First-principles data

YScP2O8 (I-4m2) by HSE06 (remark: doubtful: it includes the strain energy of another functional's geometry) => energy of mixing from YPO4 and ScPO4 in the I41/amd structure 18.53 meV/atom